DFT results

According to r2SCAN meta-GGA, MgZnPbMnO₆ [R3] has a cell volume V (hexagonal axes) of 325.7 Å³ and a number of atoms in the cell of 30. At the PBE+D3(BJ) level, Li₂H₂PCl [Amm2] shows a cell volume V of 166.1 Å³ and a number of formula units Z of 2. At the DFT (PBEsol) level, Mo₂RePt₃ [Pmma] shows a cell volume V of 177.4 Å³ and a number of formula units Z of 2. At the PET-OMat-S (machine-learned potential) level, PtCu₃Sn₄ [P2/m] shows a cell volume V of 158.6 Å³ and a number of atoms in the cell of 8. At the DFT (PBEsol) level, B2 TiRu [Pm3̄m] shows a cell volume V of 28.28 Å³ and a number of formula units Z of 1. At the r2SCAN meta-GGA level, TaPO [P2₁/c] shows a cell volume V of 172.3 Å³, a number of formula units Z of 4 and a volume per atom of 14.36 Å³. At the DFT (PBEsol) level, GeSiC₂ [R3m] shows a cell volume V (hexagonal axes) of 138.7 Å³ and a number of atoms in the cell of 12. At the r2SCAN+rVV10 level, Sr3Ge2P4 [P21/c] shows a cell volume V (36 atoms) of 906.1 Å³. According to DFT (PBEsol), Ga₂AsSb [R3m] has a cell volume V (hexagonal axes, 24 atoms) of 614.0 Å³. According to PBE+D3(BJ), WSnS₄ [P6̄m2] has a cell volume V (Z = 1) of 117.3 Å³ and a volume per atom of 19.55 Å³. According to r2SCAN meta-GGA, BiPdTe [P2₁3] has a cell volume V of 304.1 Å³, a number of atoms in the cell of 12 and a volume per atom of 25.34 Å³. According to MS-PBEl, CuAl2-type Ta₂Ni has a cell volume V (Z = 4) of 183.4 Å³ and a volume per atom of 15.28 Å³. At the DFT (PBEsol) level, PbGeSSe [R3m] shows a cell volume V (hexagonal axes) of 282.4 Å³ and a number of formula units Z of 3. At the DFT (PBE) level, HfGeSiS6 [P2] shows a cell volume V of 293.9 Å³, a number of atoms in the cell of 9 and a volume per atom of 32.66 Å³. According to SG4, Sc₂ZrGa [P4/mmm] has a cell volume V (Z = 1) of 82.73 Å³. According to rev-vdW-DF2, tetragonal bismuth oxychloride has a cell volume V of 113.2 Å³ and a number of atoms in the cell of 6.